compound; space group; theory; result
FeVO4; Pnc2; DFT-r2SCAN; "cell volume V 119.3 Å³; number of atoms in the cell 12"
NaSb2; Fd-3m, #227; DFT-PBEsol; cell volume V (Z = 8) 706.6 Å³
Sc3Mo2Pb2B8; P-6m2; DFT-r2SCAN; unit cell volume (Z = 1) 185.5 Å³
2H-BaMnO3; P63/mmc, #194; r2SCAN+U; "volume of the conventional unit cell 137.0 Å³; number of formula units Z 2"
CsCl-type LaZn; Pm-3m, #221; DFT-PBE; "cell volume 53.30 Å³; number of atoms in the cell 2; volume per atom 26.65 Å³"
NiCo2S4; Fd-3m; PET-OMat-S (machine-learned potential); "cell volume V 814.5 Å³; number of atoms in the cell 56"
CsCl-type ZrOs; -; DFT-PBEsol; conventional cell volume (Z = 1) 34.23 Å³
SrYCuSTe2; Cmcm, #63; PET-OMat-S+D3(BJ) (machine-learned potential); unit cell volume (Z = 4) 606.5 Å³
LiCrS2; P-3m1, #164; DFT-PBEsol; "volume of the conventional unit cell 61.24 Å³; number of formula units Z 1"
YRu2BP; Cmcm, #63; r2SCAN+SOC; volume of the conventional unit cell (Z = 4) 299.6 Å³
MgZnS2; Pmc21; rMS-RPBEl; "volume of the conventional unit cell 174.2 Å³; number of atoms in the cell 8"
S; Cmcm, #63; r2SCAN+D3(BJ); "unit cell volume (8 atoms) 191.0 Å³; volume per atom 23.87 Å³"